r²SCAN run on Fr2CsAuF6 (francium cesium gold fluoride) (Fm-3m) finished: unit-cell volume = 931.1 Å³, number of atoms in the cell = 40
PBEsol run on Mg5Ni intermetallic (P4/mmm) finished: volume of the unit cell (Z = 1) = 115.9 Å³